Simulation summary

Task: estimate the r²SCAN result for LaVSn3 (space group P63/mmc).
Answer: resistivity–mean free path product along the worst axis 467 ×10⁻¹⁶ Ω m²

Q: What does r²SCAN give for Sr2PtZn4Ga3 (space group P-4m2, tetragonal)?
A: The resistivity–mean free path product along the worst axis is 33.1 ×10⁻¹⁶ Ω m².

Q: What does r²SCAN give for Ca8Pd2Ga (space group Cm, monoclinic)?
A: The resistivity–mean free path product along the worst axis is 38.9 ×10⁻¹⁶ Ω m².

Q: What does r²SCAN give for Pd3Ag5Au2 (space group P-1, triclinic)?
A: The resistivity–mean free path product along the worst axis is 15.0 ×10⁻¹⁶ Ω m².